First-principles data

r²SCAN predicts that Sc2BiTeO8 in Cmmm has a σ_abs/V for a small spherical nanoparticle in water at λ = 400–700 nm of 7.7 μm²/μm³ and a σ_abs/V for a small spherical nanoparticle in water at λ = 700–1350 nm of 15 μm²/μm³.
rVV10 predicts that W2Ta2S7Se in P3m1 has an elastic stiffness c33 of 60.25 GPa, an elastic stiffness c44 of 9.81 GPa and a VRH Poisson's ratio of 0.270.
r²SCAN with spin–orbit coupling predicts that hole carriers in Bi2Ge3Se6 in R3m (remark: The undoped crystal's own electrons and holes change the coefficient by 10 μV/K or more up to 10²⁰ per cm³ at 300 K, up to 10²¹ at 600 K and up to 10²¹ at 900 K, and the second set's often at heavier doping and lower temperature too. Those values, of which some even have their sign reversed, hang on the overlap, and on giving electrons and holes the same relaxation time. r2SCAN can close a real gap. HSE06 gives these bands no gap) has a thermopower S with 1e+18 carriers/cm³ at 600 K of -7 μV/K and a thermopower S with 1e+19 carriers/cm³ at 600 K of -7 μV/K.
r²SCAN predicts that ThCr2Si2-type Rh2BaAs2 has a r.m.s. amplitude of thermal vibration of Ba along the c-axis at T = 298 K of 0.110 angstrom, a root-mean-square displacement of barium perpendicular to the c axis at 298 K of 0.103 angstrom, a r.m.s. amplitude of thermal vibration of Rh along the c-axis at T = 298 K of 0.101 angstrom, a root-mean-square displacement of rhodium perpendicular to the c axis at 298 K of 0.071 angstrom, a r.m.s. amplitude of thermal vibration of As along the c-axis at T = 298 K of 0.092 angstrom and a root-mean-square displacement of arsenic perpendicular to the c axis at 298 K of 0.083 angstrom.
rev-vdW-DF2 gives BiTeSeCl4 in P-1 a calculated energy band gap of 1.17 eV.
r²SCAN+rVV10 predicts that KGeBrF2 in P2_1/m has a Ge quadrupolar coupling constant CQ (absolute value) of 82.3 MHz, a frequency of the uppermost Ge NQR line of 13.6 MHz, a bromine electric field gradient (Vzz) of 22.4 ×10²¹ V/m², a Br quadrupolar asymmetry parameter ηQ of 0.05, a Br quadrupolar coupling constant CQ (absolute value) of 167 MHz and a frequency of the uppermost Br NQR line of 83.5 MHz.
r²SCAN+rVV10 predicts that CaO2H2 in P-3m1 has a lattice strain on going from bulk to free-standing monolayer of 0.3 %, a basal spacing of the crystal of 4.76 angstrom and a shortest interlayer contact of 2.13 angstrom.
r²SCAN+rVV10 predicts that the praseodymium aluminate (10-14)/strontium titanate (110) interface has a work of separation of 3.29 J/m^2, a shortest interatomic distance across the interface of 1.90 angstrom and an interfacial dipole energy of 0.373 eV.
r²SCAN predicts that RbAuSe2O8 in C2/m has a high-frequency edge of the phonon DOS of 996 cm^-1, a maximum longitudinal phonon frequency at the Gamma point of 996 cm^-1, an average phonon frequency ⟨ω⟩ of 369 cm^-1, a Debye temperature from the mean phonon frequency of 707 K, a maximum phonon gap of 108 cm^-1 and a zero-point energy of 68.6 meV per atom.
r²SCAN predicts that ordered Hf0.25Zr0.75W2 in R3m has a bulk modulus B of 225 GPa.
HSE06 gives the (010) surface of GdNbO4 in C2/c (5.5 Å film) a largest atomic spin magnetic moment of 6.909 Bohr magnetons.
r²SCAN+U gives indium chromium fluoride (In2CrF5) in P-1 a Curie transition temperature of 2.1 K, a mean-field transition temperature TMF of 4.7 K, a ΘCW of 4.7 K, a bandwidth of spin-wave excitations of 1.4 meV, a spin-wave stiffness constant D of 1.1 meV Å² and an exchange stiffness of 0.01 pJ/m.